With SG4, we obtain for VCoSr$_{2}$O$_{6}$ (#225) a volume of the unit cell of 428.6 Å³ and a number of atoms in the cell of 40. Calculations on AgIn$_{2}$Au$_{6}$ (#12) with HSE yield a volume of the unit cell of 334.1 Å³ and a number of formula units Z of 2. With r²SCAN, we obtain for GaAg$_{2}$LiF$_{6}$ (#225) a volume of the unit cell (40 atoms) of 462.0 Å³. Calculations on BiSr$_{2}$TlO$_{5}$ (#71) with r²SCAN yield a volume of the unit cell (Z = 2) of 310.6 Å³. With GGA-PBEsol, we obtain for CuRhMg$_{2}$O$_{6}$ (#146) a volume of the unit cell (hexagonal axes, Z = 3) of 298.3 Å³. Calculations on Bi$_{6}$AgPt (#148) with r²SCAN yield a volume of the unit cell (hexagonal axes, Z = 3) of 703.4 Å³. With PBE+D3(BJ), we obtain for NbMoS$_{2}$Se$_{2}$ (#156) a volume of the unit cell of 114.4 Å³ and a number of formula units Z of 1. Calculations on BiNaRb$_{2}$Cl$_{6}$ (#123) with GGA-PBE yield a volume of the unit cell of 340.4 Å³ and a number of atoms in the cell of 10. Calculations on In$_{3}$Se$_{2}$ (#166) with MS1 yield a volume of the unit cell (hexagonal axes, 15 atoms) of 404.9 Å³. Calculations on LiTeF$_{6}$ (#225) with optB88-vdW yield a volume of the unit cell of 526.0 Å³, a number of atoms in the cell of 32 and a volume per atom of 16.44 Å³. Calculations on HoB (#63) with optB86b-vdW yield a volume of the unit cell of 139.4 Å³ and a number of atoms in the cell of 8. Calculations on LaAsO4 (I41/a) with rMS-RPBEl yield a volume of the unit cell (24 atoms) of 330.0 Å³ and a volume per atom of 13.75 Å³. With r2SCAN+D3(BJ), we obtain for C$_{12}$H$_{16}$Cl$_{2}$CuN$_{4}$O$_{8}$ (#2) a volume of the unit cell (Z = 1) of 407.7 Å³. With PET-OMAD-S (machine-learned potential), we obtain for Lu$_{2}$AsTe (#194) a volume of the unit cell (Z = 2) of 198.3 Å³. Calculations on TiZnSb$_{2}$O$_{6}$ (#166) with r2SCAN+rVV10 yield a volume of the unit cell (hexagonal axes, Z = 3) of 400.2 Å³ and a volume per atom of 13.34 Å³. Calculations on PbGe (F-43m) with PET-OMat-S (machine-learned potential) yield a volume of the unit cell (Z = 4) of 268.2 Å³.